Computed values

We ran HSE06 on CaLa2HfO6 (space group R3) and found that its calculated smallest direct gap is 6.272 eV.
When MgHgSe2 (space group P3m1) is calculated with r²SCAN+rVV10, the energy above hull is 80 meV/atom, the cohesive energy is 2.77 eV/atom, the density is 6.47 g/cm³ and the formation energy with spin-orbit coupling is -0.787 eV/atom.
We ran r²SCAN+rVV10 on Rb2AgAlAs2 (space group Ibam) and found that its electron effective mass is 0.16 electron masses.
We ran r²SCAN+rVV10 on In6Te7 (space group P2_1/m) and found that its band centre from the Fermi level (filled shells, Te 5p) is -2.54 eV.
We ran MACE-MPA-0 (machine-learned potential) on Hf5TaAlC3 (space group P3m1) (remark: without LO-TO splitting) and found that its highest zone-center phonon is 562 cm⁻¹.
We ran r²SCAN+rVV10 on C14H18BrNO4S (space group P21) and found that its mean Bader charge (C) is 0.19 e, its mean Bader charge (H) is 0.06 e, its mean Bader charge (O) is -1.28 e, its mean Bader charge (N) is -1.36 e, its mean Bader charge (S) is 3.07 e and its mean Bader charge (Br) is -0.21 e.
We ran LDA on KGaGeSeS3 (space group P1) (remark: doubtful) and found that its hole mass (harmonic mean over directions) is 1.010 m_e.
When Fe6GeSi (space group P4/mmm) is calculated with r2SCAN, the mean Bader charge (Fe) is 0.09 e, the mean Bader charge (Ge) is -0.35 e and the mean Bader charge (Si) is -0.19 e.